Simulation summary

PBE gives tetragonal DyNi4B4 [P42/nmc, tetragonal] (remark: 4f moments left out) a net magnetic moment of 0.00 μB per formula unit.
r2SCAN predicts that orthorhombic Zr2PdGa [Amm2, orthorhombic] has a total spin moment per formula unit of 0.37 μB.